Calculated properties

Task: estimate the r2SCAN result for the (10-1) surface of Ba12Sr4Ca7GeMo8O48 in Cm (remark: perhaps lowered by a distortion).
Answer: γ_surf 1.0 J m⁻²

Task: estimate the r²SCAN+rVV10 result for Ba2GaSbO in P21/m (at 300 K).
Answer: lattice thermal conductivity along the a axis within a single 100 nm grain 1.5 W/m-K, κ_L ∥ b (within one 100 nm grain) 2.4 W/m-K and κ_L ∥ c (within one 100 nm grain) 1.3 W/m-K